DFT results

BeZnSi2P4 [I-4], point defect Li_Zn | DFT-HSE06 | transition level ε(0/-1) measured from the VBM: 0.07 eV | transition level ε(0/-1) measured down from the CBM: 1.90 eV